DFT results

Formula	Space group	Theory	Result
In₃Ga₂P₃As₂	Cm	PET-MAD-S 1.6 (machine-learned potential)	unit cell volume 491.7 Å³; number of atoms in the cell 20
ZrO2	Pa-3	r2SCAN	unit cell volume 140.4 Å³; number of formula units Z 4